DFT results

Calculations on the junction between In0.25Ga0.75As0.5P0.5 and InGaAs (In fraction 0.0625), coherently strained to (001)-oriented GaAs with HSE06 + SOC yield an electron barrier from the first layer into the second of -0.123 eV, a hole barrier from the first layer into the second of -0.242 eV, a theoretical first layer's gap of 1.56 eV and a theoretical second layer's gap of 1.19 eV. Calculations on GaAs0.9375P0.0625/In0.125Ga0.875As0.9375P0.0625 on GaAs(001) with HSE06 + SOC yield an electron barrier from the first layer into the second of -0.151 eV, a hole barrier from the first layer into the second of -0.0485 eV, a theoretical first layer's gap of 1.35 eV and a theoretical second layer's gap of 1.15 eV. Calculations on the junction between AlN and AlGaN (Al fraction 0.8125), coherently strained to (0001)-oriented Al0.8125Ga0.1875N with HSE06 + SOC yield an electron barrier from the first layer into the second of -0.365 eV, a theoretical first layer's gap of 5.531 eV and a theoretical second layer's gap of 5.086 eV. With a dielectric-dependent hybrid + SOC, we obtain for the junction between β-(Al0.125Ga0.875)2O3 and β-(Al0.625Ga0.375)2O3, coherently strained to (001)-oriented β-(Al0.125Ga0.875)2O3 an electron barrier from the first layer into the second of 0.935 eV, a theoretical first layer's gap of 5.297 eV and a theoretical second layer's gap of 6.407 eV. Calculations on the junction between BaZr0.5Hf0.5O3 and SrHfO3, coherently strained to (001)-oriented SrHfO3 with a dielectric-dependent hybrid + SOC (remark: this method failed a lab check: barrier for electrons) yield an electron barrier from the first layer into the second of 0.846 eV. Calculations on In0.5Al0.5As0.3125P0.6875/GaAs on GaAs(001) with HSE06 + SOC yield an electron barrier from the first layer into the second of -0.212 eV, a hole barrier from the first layer into the second of -0.530 eV, a theoretical first layer's gap of 2.05 eV and a theoretical second layer's gap of 1.30 eV. Calculations on the junction between GaAsP (P fraction 0.75) and InGaP (In fraction 0.25), coherently strained to (001)-oriented AlP with HSE06 + SOC yield an electron barrier from the first layer into the second of -0.045 eV, a hole barrier from the first layer into the second of 0.078 eV, a theoretical first layer's gap of 2.045 eV and a theoretical second layer's gap of 2.078 eV. With HSE06 + SOC, we obtain for the junction between AlSb and In0.75Al0.25As0.625Sb0.375, coherently strained to (001)-oriented AlSb an electron barrier from the first layer into the second of -1.01 eV, a hole barrier from the first layer into the second of -0.0502 eV, a theoretical first layer's gap of 1.54 eV and a theoretical second layer's gap of 0.487 eV.